With HSE06+BSE, we obtain for M'-TaYO4 [P2/c] an EB of the lowest-lying direct exciton of 1.138 eV, a lowest bright exciton energy of 5.376 eV and a refractive index at 589 nm including excitonic effects of 2.182.
With HSE06+BSE, we obtain for α-cristobalite GeO2 ([100] axis strained by +2%, remaining dimensions unchanged) an EB of the lowest-lying direct exciton of 1.022 eV and a refractive index at 589 nm including excitonic effects of 1.735. In the lab, unstrained GeO2 (amorphous) shows a refractive index of 1.603 (at 656 nm).
With HSE06+BSE, we obtain for wakefieldite (VYO4) an EB of the lowest-lying direct exciton of 1.082 eV, a lowest bright exciton energy of 3.924 eV and a refractive index at 589 nm including excitonic effects of 2.118. As measured, it has a refractive index of 1.98 (zircon type, at 589 nm, synthetic).
With HSE06+BSE, we obtain for Fr2AgGaF6 [Fm-3m] (+1.5% biaxial strain in the (111) plane, other dimensions held) an EB of the lowest-lying direct exciton of 2.352 eV.